First-principles data

## Aurivillius-phase lead bismuth niobate (space group No. 36)
HSE06 results
unit cell volume: 795.8 Å³
number of atoms in the cell: 56
volume per atom: 14.21 Å³